Calculated properties

* tetragonal KTlBr2 in P4/mmm: r²SCAN D_calc 4.56 g cm⁻³, energy relative to competing phases 0 meV/atom, cohesive energy 2.88 eV atom⁻¹
* trigonal K2CoH7 in P3m1: GGA-PBE D_calc 1.85 g cm⁻³, energy relative to competing phases 34 meV/atom, cohesive energy 2.41 eV atom⁻¹
* triclinic RuVF6 in P-1: r²SCAN+U D_calc 4.47 g cm⁻³, energy relative to competing phases 12 meV/atom
* LiNd3SiSe4S3 in P63: r²SCAN+rVV10 D_calc 5.28 g cm⁻³, energy relative to competing phases 1 meV/atom
* tetragonal BaTc2As2 in I4/mmm: r²SCAN D_calc 7.30 g cm⁻³, energy relative to competing phases 81 meV/atom, cohesive energy 4.69 eV atom⁻¹, N(EF) 0.51 per eV per atom
* tetragonal LaRh2In2 in P4/nmm: r²SCAN D_calc 8.63 g cm⁻³, cohesive energy 4.56 eV atom⁻¹, N(EF) 0.50 per eV per atom
* Sn2Sb12P7 in P-3: GGA-PBEsol D_calc 6.24 g cm⁻³, N(EF) 0.48 per eV per atom
* CsNb3S6 in P63/mcm: r²SCAN D_calc 3.80 g cm⁻³, cohesive energy 5.19 eV atom⁻¹, N(EF) 0.53 per eV per atom
* LaZn in Cmcm: r²SCAN D_calc 6.30 g cm⁻³, energy relative to competing phases 41 meV/atom, cohesive energy 2.99 eV atom⁻¹, N(EF) 0.93 per eV per atom
* orthorhombic Cs2PaF7 in Pmmn: r²SCAN+rVV10 D_calc 4.79 g cm⁻³, cohesive energy 5.22 eV atom⁻¹
* LaLuBi2O6 in R3: r²SCAN+D4 D_calc 8.59 g cm⁻³
* rock-salt TaC in Fm-3m, +0.8% biaxial strain in the (001) plane: GGA-PBEsol D_calc 14.45 g cm⁻³, mean nearest-neighbour distance 2.214 Å, minimum distance from C to its nearest neighbors 2.214 Å, longest C bond length in the first coordination shell 2.238 Å, lattice strain perpendicular to the (001) planes -0.286 %; vs experimental value: unstrained TaC (Fm-3m): density = 14.48 g/cm³ (theoretical (fully dense))
* tetragonal PbF3 in P42/mcm: r²SCAN D_calc 6.91 g cm⁻³, cohesive energy 3.66 eV atom⁻¹
* rhombohedral AgTaS2 in R3m: r²SCAN D_calc 8.08 g cm⁻³, energy relative to competing phases 69 meV/atom, cohesive energy 5.03 eV atom⁻¹, N(EF) 0.09 per eV per atom
* monoclinic Rb2CoMnSe4 in C2: r²SCAN D_calc 4.18 g cm⁻³, energy relative to competing phases 18 meV/atom, cohesive energy 3.37 eV atom⁻¹
* rhombohedral Hf3Ni3SbAs3 in R3c: r²SCAN D_calc 10.64 g cm⁻³, cohesive energy 5.19 eV atom⁻¹
* trigonal Mg3In5Al4C4 in P-3m1: r²SCAN+rVV10 D_calc 5.06 g cm⁻³, energy relative to competing phases 43 meV/atom, cohesive energy 4.14 eV atom⁻¹, N(EF) 0.22 per eV per atom
* trigonal Si4C12ClF15 in P3: r²SCAN+rVV10 D_calc 2.20 g cm⁻³
* trigonal TaVSi in P3m1: GGA-PBEsol D_calc 9.318 g cm⁻³, mean nearest-neighbour distance 2.501 Å, a 3.122 Å, c lattice constant 5.487 Å, average of the 6 shortest interatomic distances from the Si site 2.528 Å
* orthorhombic K2GeAs2 in Ibam: r²SCAN+rVV10 D_calc 3.31 g cm⁻³, cohesive energy 2.92 eV atom⁻¹
* trigonal ordered Rb0.5Na0.5PaSe3 in P-31m: r²SCAN+rVV10 D_calc 5.01 g cm⁻³, cohesive energy 4.73 eV atom⁻¹
* orthorhombic silver aluminium telluride in Pmc21: r²SCAN D_calc 5.27 g cm⁻³, energy relative to competing phases 17 meV/atom, cohesive energy 3.17 eV atom⁻¹
* tetragonal CsVWCl7 in P42/mmc: r²SCAN+rVV10 D_calc 4.12 g cm⁻³, energy relative to competing phases 68 meV/atom, cohesive energy 3.89 eV atom⁻¹, N(EF) 0.49 per eV per atom
* tetragonal RbAu4Sn2 in I422: r²SCAN D_calc 9.27 g cm⁻³, energy relative to competing phases 103 meV/atom, cohesive energy 3.13 eV atom⁻¹, N(EF) 0.42 per eV per atom